compound  symmetry  functional  result
LiBiTeO6  Imma, No. 74  r²SCAN  cell volume (36 atoms) 555.0 Å³; volume per atom 15.42 Å³
NiCoRuSi2  Pmma, No. 51  MACE-MPA-0 (machine-learned potential)  unit cell volume 125.9 Å³; number of formula units Z 2